Simulation summary

| Crystal | Symmetry | System | Theory | Remark | Result | expt. |
|---|---|---|---|---|---|---|
| La<sub>2</sub>Cu<sub>2</sub>In | No. 127 | - | r2SCAN | - | theoretical density 7.11 g/cm³; energy above the convex hull of competing phases 2 meV/atom; cohesive energy (E<sub>coh</sub>) 3.98 eV atom⁻¹; density of states at the Fermi level 0.69 per eV per atom | - |
| zinc(II) selenide (ZnSe) | - | - | PW91 | - | hole effective mass m<sub>h</sub>* harmonically averaged over directions 0.218 m₀ | hole mass 0.6 m_e (zincblende) |
| GaZrS2 | P63/mmc | - | r2SCAN | - | net spin moment 0.00 Bohr magnetons per atom | - |
| Hg<sub>5</sub>Sn<sub>2</sub>F<sub>12</sub> | No. 2 | - | r²SCAN+rVV10 | - | theoretical density 7.40 g/cm³; cohesive energy (E<sub>coh</sub>) 3.14 eV atom⁻¹ | - |
| zinc(II) oxide (ZnO) | - | - | r²SCAN+rVV10 | - | calculated energy gap 1.18 eV | band gap 3.25 eV |
| In<sub>2</sub>AlAsSb<sub>2</sub> | No. 44 | -3% isotropic strain within the (001) plane | LDA | without LO-TO splitting | top zone-centre optical mode 338 cm^-1 | - |
| zirconium disilicide (ZrSi<sub>2</sub>) | No. 63 | - | PBEsol | - | Debye characteristic temperature from elastic data 588.0 K | Debye temperature 678 K |
| CuMgMn<sub>3</sub>Ti<sub>3</sub>O<sub>12</sub> | No. 1 | - | r2SCAN | the magnetic order is undecided | net spin moment 0.10 Bohr magnetons per atom | - |
| RbAl<sub>3</sub>Te<sub>5</sub> | No. 8 | - | r²SCAN+rVV10 | - | calculated energy gap 1.33 eV | - |
| ZnGa2Se4 | Ama2 | +1% biaxial strain in the (001) plane | AM05 | - | calculated energy gap 0.88 eV | unstrained ZnGa2Se4 (phase not stated): band gap 2.2 eV (298 K, approximate; structure uncertain) |
| Cd(OH)Br | P63mc | - | r²SCAN+D4 | - | theoretical density 5.39 g/cm³; energy above the convex hull of competing phases -17 meV/atom | - |
| SrSm<sub>2</sub>BeO<sub>5</sub> | No. 33 | - | HSE06 | - | theoretical density 7.20 g/cm³; energy above the convex hull of competing phases 15 meV/atom | - |
| Li2HgSBr2 | Cmc2_1 | - | r²SCAN+rVV10 | - | theoretical density 4.49 g/cm³; energy above the convex hull of competing phases 32 meV/atom; cohesive energy (E<sub>coh</sub>) 2.88 eV atom⁻¹ | - |
| ScPdZnAl | No. 216 | - | PBE | - | c<sub>44</sub> 57.55 GPa; Poisson's ratio (Voigt–Reuss–Hill average) 0.358; polycrystalline P-wave velocity 4.987 km/s; transverse acoustic velocity v<sub>T</sub> in polycrystalline form 2.344 km/s; Debye characteristic temperature from elastic data 309.6 K | - |
| K<sub>3</sub>Ni<sub>2</sub>O<sub>4</sub> | No. 63 | - | PBE | - | calculated energy gap 0.00 eV | - |
| MgMn<sub>2</sub>ZnGe<sub>2</sub> | No. 99 | - | r2SCAN | - | atomic volume 16.6 Å^3/atom | - |